DFT results

orthorhombic Ca$_2$Ni$_3$Sn$_2$ [Pmma] by r2SCAN -> Bader partial charge averaged over Ca sites 1.37 e, Bader partial charge averaged over Ni sites -0.50 e, Bader partial charge averaged over Sn sites -0.61 e
cubic ordered Ba$_{0.75}$Sr$_{0.25}$O [Pm$\bar{3}$m] by HSE06 -> calculated band gap 3.46 eV
Y2MnAl3 [P63/mmc] by r2SCAN -> Bader partial charge averaged over Y sites 1.41 e, Bader partial charge averaged over Mn sites -0.69 e, Bader partial charge averaged over Al sites -0.71 e
tetragonal Sc$_2$CuAu$_2$ZnAl$_2$ [P$\bar{4}$m2] by r2SCAN -> elastic stiffness constant C$_{11}$ 188 GPa, elastic stiffness constant C$_{12}$ 64.2 GPa, elastic stiffness constant C$_{13}$ 108 GPa, elastic stiffness constant C$_{33}$ 142 GPa, elastic stiffness constant C$_{44}$ 60.5 GPa, elastic stiffness constant C$_{66}$ 17.9 GPa
trigonal RbNaPuCl$_6$ [P$\bar{3}$1c] by r²SCAN+U -> 4p orbital population per Rb atom (occupied states) 6.0, occupied Rb 4p band centre relative to the VBM -8.50 eV, 6d orbital population per Pu atom (occupied states) 2.2, 5f orbital population per Pu atom (occupied states) 4.8, occupied Pu 5f band centre relative to the VBM -1.45 eV, 3p orbital population per Cl atom (occupied states) 5.4
hexagonal YHSe [P$\bar{6}$m2], electrons as charge carriers by r²SCAN + spin-orbit coupling -> maximum S²σ/τ at 300 K 8.3 ×10¹⁰ W/(m K² s), maximum S²σ/τ at 600 K 42 ×10¹⁰ W/(m K² s), maximum S²σ/τ at 900 K 87 ×10¹⁰ W/(m K² s)
Bi$_2$O$_3$(010) with a NbSe$_2$(0001) overlayer by r²SCAN+rVV10 (remark: this method failed a lab check: work of separation) -> W$_{sep}$ 0.300 J m⁻²
orthorhombic AgHg$_2$BS$_4$ [Pmn2$_1$], p-type transport by HSE06 + spin-orbit coupling -> Seebeck coefficient at 300 K and a carrier concentration of 1e+18 cm⁻³ 569 uV/K, Seebeck coefficient at 300 K and a carrier concentration of 1e+19 cm⁻³ 372 uV/K, Seebeck coefficient at 300 K and a carrier concentration of 1e+20 cm⁻³ 187 uV/K, Seebeck coefficient at 300 K and a carrier concentration of 1e+21 cm⁻³ 63 uV/K